[HSE06 + SOC] Na₂Pd(SeO₄)₂ (P1̄), electrons in the conduction band (remark: The electrons are so heavy that they may hop rather than move in bands, which the calculation assumes): Seebeck coefficient at 900 K and a carrier concentration of 1e+18 cm⁻³ = -799 μV K⁻¹, Seebeck coefficient at 900 K and a carrier concentration of 1e+19 cm⁻³ = -600 μV K⁻¹, Seebeck coefficient at 900 K and a carrier concentration of 1e+20 cm⁻³ = -402 μV K⁻¹, Seebeck coefficient at 900 K and a carrier concentration of 1e+21 cm⁻³ = -199 μV K⁻¹
[r2SCAN + SOC] BaSn2O2(OH)2 (P21/m), holes: Seebeck coefficient at 900 K and a carrier concentration of 1e+18 cm⁻³ = 715 μV K⁻¹, Seebeck coefficient at 900 K and a carrier concentration of 1e+19 cm⁻³ = 517 μV K⁻¹, Seebeck coefficient at 900 K and a carrier concentration of 1e+20 cm⁻³ = 319 μV K⁻¹, Seebeck coefficient at 900 K and a carrier concentration of 1e+21 cm⁻³ = 126 μV K⁻¹
[HSE06 + SOC] Ca₂Bi₂O₅ (P2₁/c), p-type transport: Seebeck coefficient at 900 K and a carrier concentration of 1e+18 cm⁻³ = 699 μV K⁻¹, Seebeck coefficient at 900 K and a carrier concentration of 1e+19 cm⁻³ = 501 μV K⁻¹, Seebeck coefficient at 900 K and a carrier concentration of 1e+20 cm⁻³ = 305 μV K⁻¹, Seebeck coefficient at 900 K and a carrier concentration of 1e+21 cm⁻³ = 124 μV K⁻¹
[r2SCAN + SOC] LaGaO3 (Imma), holes: Seebeck coefficient at 900 K and a carrier concentration of 1e+18 cm⁻³ = 869 μV K⁻¹, Seebeck coefficient at 900 K and a carrier concentration of 1e+19 cm⁻³ = 671 μV K⁻¹, Seebeck coefficient at 900 K and a carrier concentration of 1e+20 cm⁻³ = 473 μV K⁻¹, Seebeck coefficient at 900 K and a carrier concentration of 1e+21 cm⁻³ = 275 μV K⁻¹
[r2SCAN + SOC] Sr₂Hf₇O₁₆ (R3̄), electrons in the conduction band: Seebeck coefficient at 900 K and a carrier concentration of 1e+18 cm⁻³ = -788 μV K⁻¹, Seebeck coefficient at 900 K and a carrier concentration of 1e+19 cm⁻³ = -590 μV K⁻¹, Seebeck coefficient at 900 K and a carrier concentration of 1e+20 cm⁻³ = -392 μV K⁻¹, Seebeck coefficient at 900 K and a carrier concentration of 1e+21 cm⁻³ = -196 μV K⁻¹
[r2SCAN + SOC] AgAl₃As₂Te₂ (P4̄m2), electrons in the conduction band (remark: The undoped crystal's own electrons and holes change the coefficient by 10 μV/K or more up to 10¹⁸ per cm³ at 900 K, and the second set's often at heavier doping and lower temperature too. Those values hang on the gap, and on giving electrons and holes the same relaxation time. r2SCAN usually makes a gap too narrow. HSE06 gives these bands a gap of 1.46 eV): Seebeck coefficient at 900 K and a carrier concentration of 1e+18 cm⁻³ = -559 μV K⁻¹, Seebeck coefficient at 900 K and a carrier concentration of 1e+19 cm⁻³ = -381 μV K⁻¹, Seebeck coefficient at 900 K and a carrier concentration of 1e+20 cm⁻³ = -203 μV K⁻¹, Seebeck coefficient at 900 K and a carrier concentration of 1e+21 cm⁻³ = -115 μV K⁻¹
[r2SCAN + SOC] AgAsSe₂ (R3̄m), p-type transport (remark: The undoped crystal's own electrons and holes change the coefficient by 10 μV/K or more up to 10¹⁹ per cm³ at 300 K, up to 10²⁰ at 600 K and up to 10²⁰ at 900 K, and the second set's often at heavier doping and lower temperature too. Those values, of which some even have their sign reversed, hang on the gap, and on giving electrons and holes the same relaxation time. r2SCAN usually makes a gap too narrow. HSE06 gives these bands a gap of 0.36 eV): Seebeck coefficient at 900 K and a carrier concentration of 1e+18 cm⁻³ = -20 μV K⁻¹, Seebeck coefficient at 900 K and a carrier concentration of 1e+19 cm⁻³ = -10 μV K⁻¹, Seebeck coefficient at 900 K and a carrier concentration of 1e+20 cm⁻³ = 78 μV K⁻¹, Seebeck coefficient at 900 K and a carrier concentration of 1e+21 cm⁻³ = 145 μV K⁻¹
[HSE06 + SOC] Ba₃Ag₂S₄ (C2/m), p-type transport: Seebeck coefficient at 900 K and a carrier concentration of 1e+18 cm⁻³ = 754 μV K⁻¹, Seebeck coefficient at 900 K and a carrier concentration of 1e+19 cm⁻³ = 556 μV K⁻¹, Seebeck coefficient at 900 K and a carrier concentration of 1e+20 cm⁻³ = 360 μV K⁻¹, Seebeck coefficient at 900 K and a carrier concentration of 1e+21 cm⁻³ = 177 μV K⁻¹
[r2SCAN + SOC] Ti₃TeO₈ (P1), electrons in the conduction band: Seebeck coefficient at 900 K and a carrier concentration of 1e+18 cm⁻³ = -824 μV K⁻¹, Seebeck coefficient at 900 K and a carrier concentration of 1e+19 cm⁻³ = -626 μV K⁻¹, Seebeck coefficient at 900 K and a carrier concentration of 1e+20 cm⁻³ = -427 μV K⁻¹, Seebeck coefficient at 900 K and a carrier concentration of 1e+21 cm⁻³ = -229 μV K⁻¹
[HSE06 + SOC] Rb3HSe2O8 (C2/c), holes (remark: The holes are so heavy that they may hop rather than move in bands, which the calculation assumes): Seebeck coefficient at 900 K and a carrier concentration of 1e+18 cm⁻³ = 847 μV K⁻¹, Seebeck coefficient at 900 K and a carrier concentration of 1e+19 cm⁻³ = 649 μV K⁻¹, Seebeck coefficient at 900 K and a carrier concentration of 1e+20 cm⁻³ = 450 μV K⁻¹, Seebeck coefficient at 900 K and a carrier concentration of 1e+21 cm⁻³ = 254 μV K⁻¹
[r2SCAN + SOC] Ba2ZnSc(BO3)3 (P-1), electrons: Seebeck coefficient at 900 K and a carrier concentration of 1e+18 cm⁻³ = -614 μV K⁻¹, Seebeck coefficient at 900 K and a carrier concentration of 1e+19 cm⁻³ = -417 μV K⁻¹, Seebeck coefficient at 900 K and a carrier concentration of 1e+20 cm⁻³ = -226 μV K⁻¹, Seebeck coefficient at 900 K and a carrier concentration of 1e+21 cm⁻³ = -72 μV K⁻¹
[HSE06 + SOC] Bi₃InTa₄O₁₆ (P1), electrons in the conduction band: Seebeck coefficient at 900 K and a carrier concentration of 1e+18 cm⁻³ = -733 μV K⁻¹, Seebeck coefficient at 900 K and a carrier concentration of 1e+19 cm⁻³ = -535 μV K⁻¹, Seebeck coefficient at 900 K and a carrier concentration of 1e+20 cm⁻³ = -336 μV K⁻¹, Seebeck coefficient at 900 K and a carrier concentration of 1e+21 cm⁻³ = -139 μV K⁻¹